First-principles data

Within AMSET without the carriers' screening of phonons (r²SCAN's bands fitted to HSE06's, with spin-orbit coupling), Ga2MoO6 (space group P42/mnm, No. 136) is found to have a relative contribution of polar optical phonons to electron scattering in the pure crystal at 900 K of 99 %, an AMSET n-type PF_best/PF_worst at 900 K and the optimal doping for the best axis of 4.2, an AMSET-calculated best-axis power factor (PF) at 900 K, maximized over electron concentration of 5.6 μW/(cm K²), an electrical conductivity at an electron concentration of 10¹⁹ cm⁻³ and 900 K (AMSET) of 6 S/cm and a μe (n = 10¹⁹ cm⁻³, 900 K, AMSET) of 4 cm2/V·s.